{"compound": "Pd13Zr7", "space_group": "No. 12", "method": "r²SCAN", "unit-cell volume (40 atoms) [Å³]": 692.8}
{"compound": "CoAgRu2", "space_group": "P6/mmm", "method": "GGA-PBE", "conventional cell volume (12 atoms) [Å³]": 203.4}
{"compound": "Ag3AsS4 (silver tetrathioarsenate)", "space_group": "No. 31", "method": "r2SCANh", "conventional cell volume (Z = 2) [Å³]": 362.1}
{"compound": "FeH6Sr2", "space_group": "No. 225", "method": "r²SCAN", "unit cell volume (Z = 4) [Å³]": 406.6}